DFT results

Formula, Symmetry, Functional, Result
ZrTi3C4, Pm-3m, DFT-r2SCAN, unit cell volume 87.59 Å³; number of formula units Z 1; volume per atom 10.95 Å³
MgCd2Zn3O6, P31m, MACE-MPA-0 (machine-learned potential), volume of the conventional unit cell 165.6 Å³; number of formula units Z 1
NiAs-type NiSb, -, DFT-r2SCAN, volume of the conventional unit cell (4 atoms) 68.56 Å³
GdAl3, R-3m, DFT-r2SCAN, "unit-cell volume (hexagonal axes, 36 atoms) 706.3 Å³"
Ir, I4/mmm, DFT (LDA), unit cell volume (2 atoms) 28.37 Å³
TaBeAs, Pnma, DFT-r2SCAN, volume of the unit cell 167.3 Å³; number of formula units Z 4
Hg6Cu, R-3m, vdW-DF3-opt1, "cell volume V (hexagonal axes, 21 atoms) 464.0 Å³"
Sc3CuAl2, P4/mmm, r²SCAN-L, unit cell volume 110.5 Å³; number of formula units Z 1; volume per atom 18.42 Å³
RuIn3, P42/mnm, HISS, volume of the conventional unit cell 351.7 Å³; number of atoms in the cell 16
La6As5F, C2/m, r²SCAN+rVV10, conventional cell volume (24 atoms) 668.9 Å³
SnGeSi, Cm, PET-MAD-S 1.6 (machine-learned potential), volume of the conventional unit cell 306.5 Å³; number of formula units Z 4; volume per atom 25.54 Å³
NbMnPd6, P4/mmm, OFR2, volume of the conventional unit cell (Z = 1) 118.1 Å³; volume per atom 14.76 Å³
SnHg2MgTe4, I-4, MACE-MPA-0 (machine-learned potential), cell volume V 630.1 Å³; number of formula units Z 2
C5Si3, Pm, DFT-PBEsol, unit cell volume 73.37 Å³; number of atoms in the cell 8; volume per atom 9.171 Å³
Si2CSn, Pmm2, PET-OMAD-S (machine-learned potential), volume of the unit cell 69.53 Å³; number of atoms in the cell 4
NaCl-type BaO, -, PBE0, unit cell volume 169.3 Å³; number of formula units Z 4; volume per atom 21.16 Å³
TaMo2ReS8, Pmm2, rev-vdW-DF2, conventional cell volume 216.7 Å³; number of formula units Z 1
Ba3ZrO5, I4/mcm, DFT-r2SCAN, unit cell volume 673.2 Å³; number of formula units Z 4; volume per atom 18.70 Å³
MnFe5Ni, R3m, MACE-MPA-0 (machine-learned potential), "unit cell volume (hexagonal axes, 21 atoms) 238.5 Å³"
TaNb4VN6, P-6, SCAN, unit-cell volume (Z = 1) 132.3 Å³
ZnSiPSb, Cc, MACE-MPA-0 (machine-learned potential), conventional cell volume (Z = 4) 373.7 Å³
CaTiCd4Sb4, P2/m, RPBE, unit cell volume 286.9 Å³; number of atoms in the cell 10
Ga4PAs2Sb, R3m, DFT-PBEsol, unit-cell volume (hexagonal axes) 562.6 Å³; number of formula units Z 3
In4AlAs4Sb, Cm, DFT-r2SCAN, cell volume 572.9 Å³; number of atoms in the cell 20
Ag2CuSn, P3m1, MACE-MPA-0 (machine-learned potential), cell volume (Z = 3) 227.0 Å³
zinc-blende ZnSe, F-43m, DFT-PBEsol, volume of the unit cell (Z = 4) 179.2 Å³
SrMg4Ge3, P4/mmm, DFT-r2SCAN, unit cell volume (Z = 1) 180.1 Å³
ZrRuAu2, P4/mmm, vdW-DF-cx, cell volume (4 atoms) 66.95 Å³
Hf3Zr3Rh4Cu2, I4/mmm, DFT-HSE06, unit cell volume 415.4 Å³; number of formula units Z 2
KOsO3, Cmmm, DFT-r2SCAN, unit cell volume 251.8 Å³; number of atoms in the cell 20
TaMoCo5Pt, P4/mmm, MACE-MPA-0 (machine-learned potential), unit cell volume 101.1 Å³; number of atoms in the cell 8
A15 Mo, -, BEEF-vdW, conventional cell volume (8 atoms) 129.2 Å³